At the r²SCAN+rVV10 level, Pd4Ag2Hg4Cd3S4 [P-4m2] shows a formation energy per atom of -0.28 eV atom⁻¹.